Computed values

amorphous 27.1Al$_{2}$O$_{3}$-54.2ZrO$_{2}$-11.8Ga$_{2}$O$_{3}$-6.9TiO$_{2}$ (mol%) by r2SCAN+rVV10 (remark: a learned potential made the glass) -> electronic contribution to the dielectric constant 3.84, static dielectric constant ε$_{0}$ 16.4
GdBiO$_{3}$ (gadolinium bismuth oxide) (R-3, rhombohedral) by DFT (r2SCAN) -> maximum local magnetic moment 6.85 μB, magnetization 0.00 T, energy advantage of parallel spin alignment over the best alternative arrangement -3 meV per magnetic atom
BaCa3Zn2 (P4mm), (100) surface, ending in BaCaZn over Ca2Zn by DFT (r2SCAN) -> electron work function 2.7 eV
NaPrSe$_{2}$O$_{8}$ (P-1, triclinic), vacant Na site (VNa) by r2SCAN with HSE06 band edges (remark: further charges may be stable) -> zero-phonon line energy E$_{ZPL}$ for capture of an electron by the defect with charge 0 4.30 eV, reorganisation energy λ for electron capture by a centre of charge 0 1.38 eV, mean phonon energy ħω for electron capture at q = 0 59 meV, Huang–Rhys factor (lower bound) for electron capture in the 0 charge state 23.3, classical barrier for electron capture by multiphonon emission at a center of charge 0 1.55 eV, luminescence band maximum for radiative capture of an electron by the defect with charge 0 2.92 eV
SbO$_{2}$F (C2/c, monoclinic), at 300 K by DFT (r2SCAN) -> wavenumber below which modes carry 50% of the heat in a polycrystal with 100 nm grains 98 cm^-1, wavenumber below which modes carry 90% of the heat in a polycrystal with 100 nm grains 216 cm^-1
Hf$_{2}$TiN (hafnium titanium nitride) (Immm, orthorhombic) by DFT (r2SCAN) -> modulus of elasticity in shear 90 GPa, Young modulus 229 GPa
BaIr4S8 (C2/m) by DFT (r2SCAN) (remark: without LO-TO splitting) -> highest-frequency Γ mode without LO–TO splitting 467 cm^-1
Hf3TiN4 (Pm-3m) by DFT (r2SCAN) -> imaginary part of the interband dielectric function at 0.5 eV 44, imaginary part of the interband dielectric function at 0.75 eV 15, imaginary part of the interband dielectric function at 1 eV 7.3, imaginary part of the interband dielectric function at 1.25 eV 5.3, imaginary part of the interband dielectric function at 1.5 eV 5.7, imaginary part of the interband dielectric function at 2 eV 2.0
La-Pt-Pd-In compound LaPtPdIn (P6$_{3}$mc, hexagonal), (10-10) surface plane, 4.0 Å film by DFT (r2SCAN) -> mean distance to the closest neighbouring atom 2.679 Å, distance between the top and bottom atomic planes of the slab 2.694 Å, minimum distance between any two atoms 2.660 Å
lanthanum(111) deposited on yttrium fluoride (001) by r2SCAN+rVV10 (remark: this method failed a lab check: a work of adhesion's change between two substrates) -> work of separation W$_{sep}$ 0.99 J/m2, work of adhesion (capped at twice the metal surface energy) 0.99 J/m2, wetting angle θ 81 °
magnesium aluminate (110)/InGaAs$_{2}$(112) [zincblende (110)] by r2SCAN+rVV10 -> work of separation W$_{sep}$ 1.14 J/m2, minimum atom–atom distance between film and substrate 1.94 Å, interface dipole Δ -0.30 eV
amorphous Ge$_{26}$Se$_{57}$S$_{17}$ by r2SCAN+rVV10 (remark: a learned potential made the glass) -> phonon heat capacity C$_{v}$(500 K) in the harmonic approximation 0.350 J/(g K), phonon heat capacity C$_{v}$(600 K) in the harmonic approximation 0.353 J/(g K)
Ca$_{5}$Zr$_{3}$F$_{22}$ (calcium zirconium fluoride) (P2$_{1}$2$_{1}$2, orthorhombic), at 300 K by DFT (r2SCAN) -> wavenumber below which modes carry 50% of the heat in a polycrystal with 100 nm grains 52 cm^-1, wavenumber below which modes carry 90% of the heat in a polycrystal with 100 nm grains 202 cm^-1
ordered AlAs$_{0.25}$Sb$_{0.75}$ (P-4m2, tetragonal) by DFT (LDA) -> average volume per atom 27 A^3/atom
BaTb$_{2}$S$_{4}$ (barium terbium sulfide) (Pnma, orthorhombic), N on the S site (NS), site 4c at 0.08 0.25 0.58 by r2SCAN+rVV10 with HSE06 band edges (remark: further charges may be stable; 4f levels left out) -> (−/2+) level relative to the valence band maximum 0.63 eV, (−/2+) level's depth below the conduction band minimum 1.95 eV
Fe-Pd-Pt compound Fe$_{4}$Pd$_{3}$Pt (Pmma, orthorhombic) by DFT (r2SCAN) -> partial DOS of Fe 3d states at E$_{F}$ per eV and Fe atom 0.86, partial DOS of Pd 4d states at E$_{F}$ per eV and Pd atom 0.21, partial DOS of Pt 5d states at E$_{F}$ per eV and Pt atom 0.23
In-Sn compound In$_{8}$Sn$_{3}$ (C2/m, monoclinic) by DFT (r2SCAN) -> bare Drude plasma energy 8.64 eV, minimum unscreened plasma energy over polarizations 8.51 eV, lowest bulk plasmon energy 11.62 eV, −Re(ε)/Im(ε) at a wavelength of 633 nm 1.6, percentage of solar radiation absorbed by an opaque slab 13 %, visible transmittance T$_{vis}$ at a film thickness of 10 nm 12 %
Li4NbO4 (I4/m) by DFT (r2SCAN) -> stiffness matrix element C$_{11}$ 125 GPa, stiffness matrix element C$_{12}$ 66.3 GPa, stiffness matrix element C$_{13}$ 53.5 GPa, stiffness matrix element C$_{33}$ 129 GPa, stiffness matrix element C$_{44}$ 34.5 GPa, stiffness matrix element C$_{66}$ 88.0 GPa
CdNpMoO6 (P42nm) by r2SCAN shifted to the HSE06 gap -> theoretical optical absorption onset relative to E$_{g}$ 0.02 eV, direct absorption onset at α = 10 μm⁻¹ 2.22 eV, linear absorption coefficient (direct transitions, 589 nm) 2.1 per μm, η$_{max}$ of an ideal 0.5 μm thick solar cell (direct transitions only) 20.5 %
IrPd2Zn3Ga3 (P-62m) by DFT (r2SCAN) -> 5d-projected electron count per Ir site in the occupied bands 8.1, barycentre of the filled part of the Ir 5d band referenced to the Fermi energy -3.22 eV, 4d-projected electron count per Pd site in the occupied bands 9.4, barycentre of the filled part of the Pd 4d band referenced to the Fermi energy -3.48 eV, 3d-projected electron count per Zn site in the occupied bands 10, barycentre of the filled part of the Zn 3d band referenced to the Fermi energy -7.53 eV
SiTeS (C2/m, monoclinic) by DFT (r2SCAN) -> modulus of elasticity in shear 5 GPa, Young modulus 13 GPa
TlCu$_{2}$Te$_{2}$ (thallium copper telluride) (I4/mmm, tetragonal) by DFT (r2SCAN) -> Drude plasma frequency 3.36 eV, Fermi velocity v$_{F}$ (rms) 5.75 ×10⁵ m/s, bulk resistivity × electron mean free path 25.5 ×10⁻¹⁶ Ω m², minimum plasma frequency 1.74 eV, largest principal value of ω$_{p}$ 3.93 eV, product of bulk resistivity and mean free path (ρ$_{0λ}$) along the optimal axis 18.6 ×10⁻¹⁶ Ω m²
LaPtInO6 (P312) by MACE-MPA-0 (machine-learned potential) -> bulk modulus K 103 GPa
zincblende cadmium sulfide by DFT-PBEsol -> theoretical band gap 1.0 eV [experimental value: band gap = 2.48 eV (cubic)]